Calculated properties

## Sr2ZrGeO6 (Fm-3m)
DFT-r2SCAN results
elastic modulus c11: 334 GPa
elastic modulus c12: 109 GPa
elastic modulus c44: 106 GPa